compound	functional	remark	theoretical insulator gap [eV]
film of amorphous Zr0.8Ca0.2O1.8 on GaN	dielectric-dependent PBE0	a learned potential made the glass	5.817
amorphous Mg0.9Sc0.1O1.05 on 4H-SiC	dielectric-dependent PBE0	a learned potential made the glass	5.623
amorphous Y0.6Al0.4O1.29N0.14 on 4H-SiC	dielectric-dependent PBE0	a learned potential made the glass	5.04
film of amorphous P0.7Si0.3O2.35 on 4H-SiC	dielectric-dependent PBE0	a learned potential made the glass	9.71
film of amorphous Al0.6Si0.4O1.7 on MoTe2 monolayer	dielectric-dependent PBE0	a learned potential made the glass; this method failed its lab check	8.140
film of amorphous TiO1.71N0.19 on InGaAs2	dielectric-dependent PBE0	a learned potential made the glass; this method failed its lab check	3.911